N12 predicts that PbZn4Se3Te2 (R3m) has a unit cell volume (hexagonal axes) of 815.8 Å³, a number of formula units Z of 3 and a volume per atom of 27.19 Å³. DFT-r2SCAN predicts that NbMoW4CN5 (Pm) has a unit cell volume (Z = 1) of 123.7 Å³. DFT-r2SCAN predicts that CsPdMoF6 (Imma) has a unit cell volume of 643.0 Å³ and a number of atoms in the cell of 36. DFT-PBE gives ScInAlGaN4 (Pm) a unit cell volume of 104.6 Å³ and a number of formula units Z of 1.